Calculated properties

Formula  Symmetry  Method  Electron MFP at 300 K from r²SCAN [nm]
Ni2YP2  I4/mmm  phonons alone in r2SCAN, at 300 K  10.0